First-principles data

Compound; Space group; Theory; Cell volume per atom [Å³ per atom]
Ta2CN; P63/mmc; r2SCAN; 10.9
CdSn2O5; Cmcm, #63; HSE06; 14.0